Computed values

Within DFT (r2SCAN), Co12Zn3GaN3 (space group R-3m) is found to have a total magnetic moment per formula unit of 14.38 μB. Within DFT (LDA), layered Li2MnO3 (space group C2/m) is found to have a total magnetic moment per formula unit of 0.00 μB. NaLiO (space group P-62m) was studied in DFT (r2SCAN), where its total magnetic moment per formula unit equals 0.00 μB. Within DFT (r2SCAN), orthorhombic KNiTiO₄ (space group Pnma) is found to have a total magnetic moment per formula unit of 0.00 μB. triclinic BaCa₂Si₃O₉ (space group P1̄) was studied in DFT (r2SCAN), where its total magnetic moment per formula unit equals 0.00 μB. rhombohedral CuFeCl₆ (space group R3) was studied in r2SCAN+rVV10, where its total magnetic moment per formula unit equals 0.00 μB. rhombohedral CsY₃Zn₄Te₂ (space group R3m) was studied in DFT (r2SCAN), where its total magnetic moment per formula unit equals 0.00 μB. Within DFT (r2SCAN), tetragonal CoNiPt₂ (space group P4/mmm) is found to have a total magnetic moment per formula unit of 3.81 μB. tetragonal Ce₂InGe₂ (space group P4/mbm) was studied in DFT-PBEsol (remark: other calculations of this phase find no net moment), where its total magnetic moment per formula unit equals 1.29 μB. tetragonal RuSb₂O₆ (space group P4₂/mnm) was studied in DFT (r2SCAN) (remark: the magnetic order is undecided), where its total magnetic moment per formula unit equals 0.20 μB. PdPtMnTe6 (space group P312) was studied in PBEsol+SOC (remark: another spin order may be lower), where its total magnetic moment per formula unit equals 2.69 μB. monoclinic Sc₂Si₅Sb₃ (space group C2/m) was studied in r2SCAN+rVV10, where its total magnetic moment per formula unit equals 0.00 μB. tetragonal Ba₂(AsO₄)F (space group I4̄2d) was studied in DFT (r2SCAN), where its total magnetic moment per formula unit equals 0.00 μB. Within r2SCAN+rVV10, monoclinic gallium monoselenide (GaSe) (space group C2/c) is found to have a total magnetic moment per formula unit of 0.00 μB. Within DFT-PBE, orthorhombic KFeHf₂O₆ (space group Pmmm) (remark: another spin order may be lower) is found to have a total magnetic moment per formula unit of 3.70 μB. hexagonal pentatitanium trisilicide (Ti₅Si₃) (space group P6₃/mcm) was studied in rev-vdW-DF2, where its total magnetic moment per formula unit equals 0.00 μB.